DFT results

zinc-blende HgTe by GGA-PBEsol → Gruneisen gamma at 300 K 0.604, isobaric heat capacity at 300 K 49.14 J/(mol K), entropy at 298.15 K 106.24 J/(mol K); vs lab value: Grüneisen parameter 0.46 (high-temperature value, thermal expansion), heat capacity 53.8 J/(mol K) (300 K), standard entropy 25.5 cal/(mol K) (298 K)
diamond cubic Si, pressurized to 4 GPa by GGA-PBEsol → Gruneisen gamma at 300 K 0.203, isobaric heat capacity at 300 K 19.62 J/(mol K), entropy at 298.15 K 19.41 J/(mol K); vs lab value: Si (Fd-3m) at ambient pressure: Grüneisen parameter 0.44 (298 K, heat capacity taken from Debye model, expansion and bulk modulus), heat capacity 19.7 J/(mol K) (298 K), standard entropy 18.83 J/(mol K) (298.15 K)
Sn3Si5 in P-43m by GGA-PBEsol → Gruneisen gamma at 300 K 0.561, isobaric heat capacity at 300 K 175.44 J/(mol K), entropy at 298.15 K 227.52 J/(mol K)
ordered Sn0.5Si0.5 in F-43m, cubic by GGA-PBEsol → Gruneisen gamma at 300 K 0.593, isobaric heat capacity at 300 K 22.46 J/(mol K), entropy at 298.15 K 31.35 J/(mol K)